Simulation summary

Na2CdSnSe3S in P1, no. 1 was studied in MACE-MPA-0 (machine-learned potential), where its unit cell volume (8 atoms) equals 244.6 Å³.
La3In3ZrTe8 (lanthanum indium zirconium telluride) in R-3m, no. 166 was studied in PBEsol, where its cell volume V (hexagonal axes, Z = 3) equals 1596 Å³.
Within r2SCAN, SrCo4Zn8 in I4/mmm is found to have a conventional cell volume of 378.3 Å³ and a number of formula units Z of 2.
Within r2SCAN+rVV10, Mg2ZnP2 in P2/m is found to have a unit cell volume (Z = 2) of 181.6 Å³ and a volume per atom of 18.16 Å³.
cinnabar cadmium(II) telluride was studied in PET-MAD-S 1.6+D3(BJ) (machine-learned potential), where its unit-cell volume (Z = 3) equals 184.3 Å³ and its volume per atom equals 30.71 Å³.
LiMg3BiTe2 (lithium magnesium bismuth telluride) in Pmn21, no. 31 was studied in r2SCAN+rVV10, where its cell volume (14 atoms) equals 422.2 Å³.
Within PET-OMat-S (machine-learned potential), Sr2Rh2Ni in Immm is found to have a cell volume V (Z = 2) of 220.2 Å³.
silicon(IV) oxide in Pna21, no. 33 was studied in MACE-MPA-0 (machine-learned potential), where its unit cell volume (12 atoms) equals 188.1 Å³.